First-principles data

Formula; Symmetry; Case; Theory; MLIP harmonic C_V(298 K) [J/(mol K)]
monoclinic Sr5Mg8Hg4PbAs12; C2/m; element: Pb; a learned potential, harmonic, at constant volume, without any electrons' part, on a structure that the potential relaxed and DFT didn't; 708
monoclinic La2YRhO6; C2/c; -; PET-MAD, harmonic, at constant volume, on a structure that the potential relaxed and DFT didn't; 206